Task: estimate the PBEsol+DMFT result for rhombohedral Mo3AsP2 in No. 155.
Answer: γel 6.912 mJ/(mol K²)

Q: What does r²SCAN+rVV10 give for cubic Sr6Bi2ON in No. 225?
A: The E above hull is 34 meV/atom, the E_coh is 3.87 eV per atom, the N(EF) is 0.23 per eV per atom, the bare linear specific-heat coefficient γb is 5.4 mJ/(mol K²), the density ρ is 5.86 g cm⁻³ and the energy of formation including the spin-orbit interaction is -1.416 eV per atom.

Q: What does DFT-r2SCAN give for monoclinic Mo3MnB4 in No. 6?
A: The E above hull is 31 meV/atom, the E_coh is 6.09 eV per atom, the N(EF) is 0.35 per eV per atom, the bare linear specific-heat coefficient γb is 6.64 mJ/(mol K²) and the density ρ is 8.00 g cm⁻³.

Task: estimate the DFT-r2SCAN result for YSc6S8 in Fm-3m.
Answer: E above hull 28 meV/atom, E_coh 5.64 eV per atom, N(EF) 0.38 per eV per atom, bare linear specific-heat coefficient γb 13.3 mJ/(mol K²) and density ρ 3.57 g cm⁻³